Simulation summary

compound & symmetry & functional & result \\
\hline
TlAuS & Pmma & r²SCAN+rVV10 & unit cell volume 154.9 Å³; number of formula units Z 2 \\
Ga$_{2}$SrO$_{3}$Cl$_{2}$ & P$\bar{3}$ & r²SCANh & unit cell volume 251.7 Å³; number of atoms in the cell 16 \\